Computed values

| Formula | Symmetry | Functional | Result |
|---|---|---|---|
| iron tantalum oxide (FeTaO4) | P2/c, monoclinic | HSE | unit cell volume (Z = 2) 148.0 Å³ |
| La4Mg3Co2 | P2/m | r²SCAN | unit cell volume 246.7 Å³; number of formula units Z 1 |
| delta′-NbN | - | GGA-PBE | unit cell volume 42.93 Å³; number of formula units Z 2; volume per atom 10.73 Å³ |
| calcium copper ruthenium germanide (CaCuRuGe2) | I-4m2, tetragonal | r²SCAN | unit cell volume (Z = 2) 175.6 Å³; volume per atom 17.56 Å³ |
| manganese gallium germanide (MnGaGe) | P4/nmm, tetragonal | GGA-PBEsol | unit cell volume 86.43 Å³; number of atoms in the cell 6 |
| Pb3SeOI2 | Cm, monoclinic | HSE | unit cell volume (Z = 2) 498.1 Å³ |
| Si2GeSSe5 | P3m1, trigonal | DFT-LDA | unit cell volume 184.7 Å³; number of atoms in the cell 9 |
| PaO2F | Cmcm, orthorhombic | r2SCAN+rVV10 | unit cell volume (Z = 4) 235.0 Å³ |
| C6H12N10O3 | P-1, triclinic | r2SCAN+rVV10 | unit cell volume (62 atoms) 563.0 Å³; volume per atom 9.080 Å³ |
| scandium rhodium germanide (Sc4Rh7Ge6) | Im-3m, cubic | r²SCAN | unit cell volume 535.8 Å³; number of formula units Z 2 |
| SbTeBr | P3m1, trigonal | r2SCAN+D3(BJ) | unit cell volume (Z = 1) 99.60 Å³ |
| cobalt hafnium oxide (Co2HfO5) | Cmcm, orthorhombic | PBE+U | unit cell volume 391.7 Å³; number of atoms in the cell 32 |
| Li-Pd-In compound Li2Pd2In | P-3m1, trigonal | r2SCAN+rVV10 | unit cell volume (5 atoms) 90.30 Å³ |
| IrAl | P3m1 | WC | unit cell volume (Z = 3) 86.12 Å³ |
| rubidium copper aluminum phosphide (Rb2CuAlP2) | P42/m, tetragonal | HSE | unit cell volume 329.3 Å³; number of atoms in the cell 12 |
| sodium uranium hafnium selenide (Na2UHfSe4) | P2/m, monoclinic | r²SCAN | unit cell volume 194.5 Å³; number of atoms in the cell 8; volume per atom 24.31 Å³ |